monoclinic AsSI (P21/c, no. 14) / r2SCAN+rVV10 / DOS effective mass of electrons mde 1.58 m0 / minimum directional electron effective mass 0.99 m0 / effective electron mass mn* in the direction of largest mass 3.39 m0 / splitting between the lowest and next conduction bands at the conduction band minimum 0.29 eV / hole density-of-states effective mass 2.94 m0 / hole effective mass in the lightest direction 1.17 m0
tetragonal Ag2AlBS4 (I-4, no. 82) / DFT-PBEsol / phonon frequency with the largest IR intensity 615 cm^-1 / integrated molar absorption coefficient of the strongest IR line 1159 km/mol per formula unit / volume-normalized sum of all IR mode intensities 20.81 km/mol per Å³ / fraction of the total IR intensity in the strongest line 38 % / ω_max(Γ) without LO-TO splitting 615 cm^-1